First-principles data

BaRu4Sb12 (Im-3), (301) surface by r²SCAN → surface formation energy 0.98 J m-2